Formula	Space group	System	Functional	Remark	Result
trigonal RuVGe	P-3m1, No. 164	-	r2SCAN meta-GGA	-	electron occupation of the 3d subshell per vanadium atom 3.9; centroid of the occupied V 3d PDOS (EF = 0) -2.12 eV; electron occupation of the 4d subshell per ruthenium atom 7.5; centroid of the occupied Ru 4d PDOS (EF = 0) -3.04 eV; electron occupation of the 4s subshell per germanium atom 1.3; centroid of the occupied Ge 4s PDOS (EF = 0) -10.18 eV
Ba2PtGa7	P-4m2	-	r2SCAN meta-GGA	-	Vzz at the Ba nucleus -2.04 ×10²¹ V/m²; electric field gradient asymmetry η at the barium nucleus 0.02; magnitude of CQ(Ba) 11.6 MHz; highest nuclear quadrupole resonance frequency of barium 5.82 MHz
Zn3Cd3SeTe5	P3m1	-	r2SCAN meta-GGA	-	frequency of the lowest Γ-point optical mode (negative values denote imaginary frequencies) 20.70 cm⁻¹; κph(300 K) perpendicular to the c axis 2.580 W m-1 K-1
monoclinic Pt5RhSc4	C2/m, No. 12	-	r2SCAN meta-GGA	-	44 component of the elastic stiffness tensor in Voigt notation 45.9 GPa; 55 component of the elastic stiffness tensor in Voigt notation 56.0 GPa; 66 component of the elastic stiffness tensor in Voigt notation 58.6 GPa; 15 component of the elastic stiffness tensor in Voigt notation 15.3 GPa; 25 component of the elastic stiffness tensor in Voigt notation 19.8 GPa; 35 component of the elastic stiffness tensor in Voigt notation -23.3 GPa
tetragonal Ni2FeMn3	P4/mmm, No. 123	+3% biaxial (110) strain at constant perpendicular cell length	r2SCAN meta-GGA	-	net magnetization 2.62 μ_B/atom
Lu2SbAs	R-3m	-	HSE06 hybrid DFT	-	theoretical band gap 0.00 eV
orthorhombic AlGaInP3	C222_1, No. 20	-	GGA-PBEsol	-	low-frequency dielectric constant 12.4
monoclinic Rh4NiLa7	Cm, No. 8	-	r2SCAN meta-GGA	-	electronic density of states at the Fermi level N(EF) 0.66 per eV per atom
orthorhombic CuRb3Ge4	Pmmn, No. 59	-	r2SCAN meta-GGA	-	Cu–Ge nearest-neighbor distance 2.47 angstrom; Rb–Cu nearest-neighbor distance 3.43 angstrom
glassy Bi-Nb-Te-O (cation ratio Bi:Nb:Te = 16:15:69)	-	-	r2SCAN with HSE06's shift	a learned potential made the glass	theoretical optical band gap (Tauc) 3.489 eV; real part of the refractive index at 633 nm 2.242
In(101) on PtCoO2(11−20) (delafossite structure)	-	-	r2SCAN+rVV10	this method failed its lab check	work of separation 2.07 J/m2; work of adhesion (capped at twice the metal surface energy) 1.03 J/m2; equilibrium wetting angle θeq 0 deg
Ca4YO(BO3)3	Cm	-	r2SCAN meta-GGA	-	Bader partial charge averaged over Ca sites 1.61 e; Bader partial charge averaged over Y sites 2.27 e; Bader partial charge averaged over B sites 2.40 e; Bader partial charge averaged over O sites -1.59 e
orthorhombic SnCu2Se2S	Cmc2_1, No. 36	-	r2SCAN meta-GGA	-	shear modulus 26 GPa; elastic modulus (E) 69.5 GPa
Tl5Rh2Cl12	C2/m	-	r2SCAN+rVV10	-	Tl-6s N(EF) per eV per Tl atom 0.090; Tl-6p N(EF) per eV per Tl atom 0.019; Rh-4d N(EF) per eV per Rh atom 0.26; Cl-3p N(EF) per eV per Cl atom 0.068
glassy Ta-Y-O (cation ratio Ta:Y = 50:50)	-	-	r2SCAN+rVV10	a learned potential made the glass	⟨Z*⟩ of O -2.39 e; ⟨Z*⟩ of Ta 5.60 e; ⟨Z*⟩ of Y 3.99 e
tetragonal GaInMgSe4	I-4, No. 82	-	r2SCAN+rVV10	-	E_f -0.92 eV/atom
triclinic AuY3S6	P-1, No. 2	-	r2SCAN meta-GGA	-	hull distance 66 meV atom⁻¹; E_coh 5.12 eV/atom; mass per unit volume 4.72 g/cm³; DFT+SOC formation energy -1.771 eV/atom
tetragonal Bi2LaO4Se	P4/mmm, No. 123	-	r2SCAN meta-GGA	-	imaginary part of the dielectric constant due to interband transitions at 0.5 eV 7.7; imaginary part of the dielectric constant due to interband transitions at 0.75 eV 7.4; imaginary part of the dielectric constant due to interband transitions at 1 eV 1.4; imaginary part of the dielectric constant due to interband transitions at 1.25 eV 2.9; imaginary part of the dielectric constant due to interband transitions at 1.5 eV 2.4; imaginary part of the dielectric constant due to interband transitions at 2 eV 1.2
orthorhombic nickel bismuthide(001) surface	Cmcm, No. 63	terminated by a half layer of NiBi, with NiBi beneath	r2SCAN meta-GGA	-	workfunction 4.30 eV
A-site-ordered perovskite Mn4Cu3CaO12	-	-	r2SCAN+U	-	11 component of the elastic stiffness tensor in Voigt notation 431 GPa; 12 component of the elastic stiffness tensor in Voigt notation 115 GPa; 44 component of the elastic stiffness tensor in Voigt notation 117 GPa
Ba2InSbO6	Fm-3m	(110) surface, ending in 2 O over Ba2InSbO2, from the bulk band edges	r2SCAN meta-GGA	-	E_vac − E_VBM 6.40 eV
rhombohedral BiY3Tl4Te8	R-3m, No. 166	-	r2SCAN+rVV10	-	theoretical SOC-corrected band gap 0.00 eV
triclinic AsP2O7	P1, No. 1	-	r2SCAN meta-GGA	-	E_f -1.91 eV/atom
tetragonal PdIrCo	I4mm, No. 107	-	r2SCAN meta-GGA	-	E_f 0.09 eV/atom
PdAl2	Fm-3m	Co substituting for Pd, 1 in 8	HSE06 hybrid DFT	doubtful	energy of substitution 1.83 eV
cubic Na9NTe3	Pm-3m, No. 221	-	PBEsol+D3(BJ)	doubtful	hole eff. mass (directional harmonic avg.) 1.409 m_e
monoclinic Ca4Sr2SeTe5	C2/m, No. 12	-1% uniaxial deformation along [010]	HSE12s	-	theoretical band gap 2.37 eV
tetragonal Co4EuP3	P4/mmm, No. 123	(001) biaxial strain, ε = -1%	GGA-PBEsol	-	lattice parameter a 3.606 angstrom; lattice parameter c 8.073 angstrom; mass per unit volume 7.601 g/cm³; avg. NN distance rNN 2.270 angstrom; shortest bond length from Co to its first coordination sphere 2.159 angstrom; d_max from Co to its first coordination shell 2.218 angstrom
tetragonal AlAgV2	P4/mmm, No. 123	-	r2SCAN meta-GGA	-	net magnetization 0.00 μ_B/atom
GaTiSe3	Pnma	-	r2SCAN+rVV10	-	11 component of the elastic stiffness tensor in Voigt notation 48.2 GPa; 12 component of the elastic stiffness tensor in Voigt notation 17.5 GPa; 13 component of the elastic stiffness tensor in Voigt notation 30.7 GPa; 22 component of the elastic stiffness tensor in Voigt notation 95.4 GPa; 23 component of the elastic stiffness tensor in Voigt notation 12.1 GPa; 33 component of the elastic stiffness tensor in Voigt notation 44.3 GPa
trigonal Sc2YN3	P-3m1, No. 164	-	r2SCAN meta-GGA	-	Y RMS displacement per axis at 0 K 0.032 angstrom; Sc RMS displacement per axis at 0 K 0.040 angstrom; N RMS displacement per axis at 0 K 0.054 angstrom
ScRh4CuGa2	P4/mmm	-	r2SCAN meta-GGA	-	Vzz at the Cu nucleus 0.69 ×10²¹ V/m²; electric field gradient asymmetry η at the copper nucleus 0.00; magnitude of CQ(Cu) 3.67 MHz; highest nuclear quadrupole resonance frequency of copper 1.83 MHz